Computed values

K$_{2}$AmCl$_{6}$ [#14] was studied in r2SCAN+rVV10, where its valence-band effective DOS at 300 K equals 1.1e+20 cm^-3, its ΔE to next VB (same spin) equals 0.00 eV and its separation of the valence-band edges of the two spin channels equals 0.83 eV. NiCo$_{2}$Mn$_{3}$(PO$_{4}$)$_{6}$ [#1] was studied in r2SCAN+U, where its valence-band effective DOS at 300 K equals 9.4e+20 cm^-3, its ΔE to next VB (same spin) equals 0.00 eV and its separation of the valence-band edges of the two spin channels equals 0.02 eV. KMnFe$_{2}$Br$_{8}$ [#1] was studied in r2SCAN+U+rVV10, where its valence-band effective DOS at 300 K equals 3.1e+20 cm^-3, its ΔE to next VB (same spin) equals 0.54 eV and its separation of the valence-band edges of the two spin channels equals 0.52 eV. CeDyS$_{3}$ [#62] was studied in r2SCAN, where its valence-band effective DOS at 300 K equals 7e+20 cm^-3, its ΔE to next VB (same spin) equals 0.00 eV and its separation of the valence-band edges of the two spin channels equals 1.06 eV.